| Compound | Space group | System | Functional | Remark | Result | experimental value |
|---|---|---|---|---|---|---|
| Sc2O2S (scandium oxysulfide) | P63/mmc, hexagonal | V(O) | HSE | further charges may be stable | (+2/+1) defect level above the top of the valence band 1.67 eV; (+2/+1) defect level below the bottom of the conduction band 1.52 eV; (+1/0) defect level above the top of the valence band 2.17 eV; (+1/0) defect level below the bottom of the conduction band 1.01 eV | - |
| YRh2Al10 | Cmcm, orthorhombic | - | r²SCAN | metallic, and in good metals electrons carry most of the heat | bulk modulus divided by modulus of rigidity 1.60; longitudinal elastic wave velocity (vl) 7.03 km s⁻¹; transverse sound velocity 4.10 km s⁻¹; average elastic wave velocity vm 4.55 km s⁻¹; characteristic Debye temperature Θ 537 K; minimum lattice thermal conductivity κ_min 1.3 W/(m·K) | - |
| Mg3ZnSe4 | I-42m, tetragonal | - | GGA-PBEsol | - | lowest q = 0 optical phonon frequency ν_opt (minus sign if imaginary) 72.09 cm⁻¹; mean high-frequency relative permittivity 5.298; orientationally averaged refractive index in the long-wavelength limit 2.302; Δn (ne − no) 0.001 | - |
| PbFCl-type lead fluoroiodide | - | - | r2SCAN + spin-orbit coupling | - | σa/τ (undoped, 900 K) 8.6e-05 ×10¹⁸ per Ω m s; intrinsic electrical conductivity in the c direction divided by the relaxation time at 900 K 4e-05 ×10¹⁸ per Ω m s | - |
| GdOs2GeSi | I4mm | - | r²SCAN | - | DOS(EF) (with SOC) 0.55 per eV per atom | - |
| Cd2GeSiAs4 | I-4, tetragonal | V(As), under the most favorable growth conditions for the defect | r2SCAN+rVV10 with HSE06 band edges | - | defect formation energy E^f for a mid-gap Fermi level 1.88 eV | - |
| ScTi2N | Cmmm, orthorhombic | dilute Cu dopant | r²SCAN | - | ΔH_sol(Cu) 1.44 eV; copper solution energy E_sol at saturation 2.01 eV; volume change per Cu solute atom 11.8 Å³; excess of the dissolution enthalpy at saturation over its element-referenced value 0.57 eV | - |
| BiScTeO6 | P-31c, trigonal | for T = 600 K | r²SCAN | - | phonon frequency below which 50% of the heat is carried for a grain size of 100 nm 76 cm⁻¹; phonon frequency below which 90% of the heat is carried for a grain size of 100 nm 455 cm⁻¹ | - |
| Tl4Y3NpSe8 | R-3m, rhombohedral | - | r2SCAN+rVV10 | - | opposite-spin valence band edge below the VBM 0.26 eV; CBM offset between the two spin channels 0.07 eV | - |
| SrScGe | P4/nmm | - | r²SCAN | - | logarithmic derivative of the magnetic moment with respect to volume 0.21; B 45.1 GPa | - |
| VWRh2 | P4/mmm | - | r²SCAN | - | principal component of the electric field gradient at the vanadium site 2.30 ×10²¹ V/m²; asymmetry parameter η of the V EFG tensor 0.00; absolute value of eQV_zz/h at the vanadium nucleus 2.89 MHz; highest NQR transition frequency for V 0.620 MHz; principal component of the electric field gradient at the rhodium site 1.77 ×10²¹ V/m²; asymmetry parameter η of the Rh EFG tensor 0.14 | - |
| C4H4CuN4O6 | Pmna, orthorhombic | - | r2SCAN+rVV10 | - | 2p-projected electron count per N site in the occupied bands 2.5; normalized first moment of the occupied N 2p projected density of states about the VBM -6.54 eV; 1s-projected electron count per H site in the occupied bands 0.6; normalized first moment of the occupied H 1s projected density of states about the VBM -6.25 eV | - |
| Ca6S5Se | C2/m | - | vdW-DF3-opt2 | - | atomic volume 23.1 Å^3/atom | - |
| Ca2CuRhN2 | Pmmm, orthorhombic | - | r²SCAN | - | density of states at the Fermi level 0.39 per eV per atom | - |
| Mg2InBi | P4/mmm, tetragonal | - | r2SCAN+rVV10 | - | Bader partial charge averaged over Mg sites 1.41 e; Bader partial charge averaged over In sites -1.15 e; Bader partial charge averaged over Bi sites -1.67 e | - |
| Mn(AsF6)2 | I-42d | - | HSE | - | highest Mn on-site moment magnitude within atom-centered spheres 4.35 μB | - |
| Ge2As2Se5 | P-3m1, trigonal | p-type conduction | r2SCAN + spin-orbit coupling | The undoped crystal's own electrons and holes change the coefficient by 10 μV/K or more up to 10¹⁹ per cm³ at 600 K and up to 10¹⁹ at 900 K, and the second set's often at heavier doping and lower temperature too. Those values hang on the gap, and on giving electrons and holes the same relaxation time. r2SCAN usually makes a gap too narrow. HSE06 gives these bands a gap of 0.70 eV | thermoelectric power at 900 K and a carrier density of 1e+19 cm⁻³ 196 μV/K; thermoelectric power at 900 K and a carrier density of 1e+20 cm⁻³ 308 μV/K; thermoelectric power at 900 K and a carrier density of 1e+21 cm⁻³ 132 μV/K | - |
| γ-indium monoselenide | R3m, rhombohedral | - | DD-RSH-CAM | - | calculated smallest valence-to-conduction band gap at the same k-point 1.477 eV | smallest direct gap = 1.35 eV (rhombohedral) |
| VPd5Cu2 | Pbam, orthorhombic | - | r²SCAN | - | principal component of the electric field gradient at the vanadium site 2.04 ×10²¹ V/m²; asymmetry parameter η of the V EFG tensor 0.99; absolute value of eQV_zz/h at the vanadium nucleus 2.56 MHz; highest NQR transition frequency for V 0.491 MHz; principal component of the electric field gradient at the copper site -1.47 ×10²¹ V/m²; asymmetry parameter η of the Cu EFG tensor 0.12 | - |
| TiPd2Au6 | C2/m, monoclinic | - | r²SCAN | - | principal component of the electric field gradient at the titanium site 1.28 ×10²¹ V/m²; asymmetry parameter η of the Ti EFG tensor 0.58; absolute value of eQV_zz/h at the titanium nucleus 7.62 MHz; highest NQR transition frequency for Ti 1.57 MHz; principal component of the electric field gradient at the palladium site -4.50 ×10²¹ V/m²; asymmetry parameter η of the Pd EFG tensor 0.02 | - |
| Ca2Au3Al4Si2 | Cmmm, orthorhombic | - | r²SCAN | - | Bader partial charge averaged over Ca sites 1.42 e; Bader partial charge averaged over Au sites -3.00 e; Bader partial charge averaged over Al sites 1.79 e; Bader partial charge averaged over Si sites -0.49 e | - |
| C11H11CuNO7 | P-1, triclinic | - | r2SCAN+rVV10 shifted to the HSE06 gap | - | refractive index in the long-wavelength limit 1.79; electronic dielectric constant 3.21; refractive index at 589 nm 1.85; optical birefringence (λ → ∞) 0.451; birefringence at 589 nm 0.519; Abbe's number 19 | - |
| SrAlSiH | P3m1 | at 300 K | r²SCAN | - | κL,a 11 W/(m·K); κ_lat (b axis) 11 W/(m·K); phonon thermal conductivity parallel to c 6.8 W/(m·K) | - |
| MgV2Co3Sb3 | Cc, monoclinic | - | r²SCAN | - | elastic modulus c11 246 GPa; elastic modulus c12 89.3 GPa; elastic modulus c13 95.0 GPa; elastic modulus c22 244 GPa; elastic modulus c23 97.1 GPa; elastic modulus c33 240 GPa | - |